r2SCAN run on Ga₂PdRh₃ [P2/m] finished: mean distance from the Pd site to its 12 nearest neighbours = 2.732 Å
r2SCAN+rVV10 run on C3H5LiO2 [P21/c] finished: highest mode slope = 11.3 cm-1/GPa, highest mode Gruneisen parameter = 0.05, least Gruneisen parameter of modes from 50 cm-1 = -0.03, bulk modulus = 14 GPa
r2SCAN run on Sn₄RhSr [Cmcm], (041) facet finished: work function = 3.82 eV
r2SCAN with HSE06 band edges run on Zr₃Ca₂O₈ [C2/m], calcium-on-zirconium antisite, 2a (0, 0, 0) (remark: further charges may be stable) finished: unpaired electrons (charge 0) = 0.00, unpaired electrons (charge -1) = 1, unpaired electrons (charge -2) = 0.00
r2SCAN run on Ga₄Zn₂Ta [I4/mmm] finished: elastic constant (C11) = 200 GPa, elastic constant (C12) = 43.7 GPa, elastic constant (C13) = 73.6 GPa, elastic constant (C33) = 178 GPa, elastic constant (C44) = 73.2 GPa, elastic constant (C66) = 53.9 GPa
HSE06 run on o-hafnium(IV) oxide [Pca2₁], aluminum replacing hafnium complexed with strontium replacing hafnium (remark: the host may rearrange around Al_Hf–Sr_Hf(0)) finished: net spin moment (charge 0) = 1 μB
r2SCAN run on SnIn₁₄Mg [Amm2] finished: resistivity times mean free path along worst axis = 12.5 ×10⁻¹⁶ Ω m²
r2SCAN run on Nb₄SnBa₆O₁₈ [R-3m] finished: nearest neighbours (Nb–O) = 1.84 Å, nearest neighbours (Sn–O) = 2.08 Å, nearest neighbours (Ba–O) = 2.71 Å
HSE06 + SOC run on wurtzite zinc telluride [P6₃mc], electrons in the conduction band finished: Seebeck coefficient at 900 K (doping 1e+18 per cm³) = -510 μV/K, Seebeck coefficient at 900 K (doping 1e+19 per cm³) = -330 μV/K, Seebeck coefficient at 900 K (doping 1e+20 per cm³) = -212 μV/K, Seebeck coefficient at 900 K (doping 1e+21 per cm³) = -128 μV/K
r2SCAN + SOC run on Ga₄Ca₃O₉ [Cmm2], valence-band holes (remark: The holes are so heavy that they may hop rather than move in bands, which the calculation assumes) finished: Seebeck coefficient at 300 K (doping 1e+18 per cm³) = 656 μV/K, Seebeck coefficient at 300 K (doping 1e+19 per cm³) = 457 μV/K, Seebeck coefficient at 300 K (doping 1e+20 per cm³) = 259 μV/K, Seebeck coefficient at 300 K (doping 1e+21 per cm³) = 60 μV/K
HSE06 + SOC run on AlPt₂Zr₂Sb [I-42d] finished: undoped conductivity over relaxation time (a, 900 K) = 0.0033 ×10¹⁸ per Ω m s, undoped conductivity over relaxation time (c, 900 K) = 0.0025 ×10¹⁸ per Ω m s
HISS run on infinite-layer SrCuO2 [P4/mmm], +1.5% uniaxial strain along [001], other dimensions held finished: density of states within about 0.2 eV of the Fermi level = 0.134 states/eV per atom, energy relative to the unstrained cell = 1.741 meV/atom, uniaxial stress, positive in tension = 2.778 GPa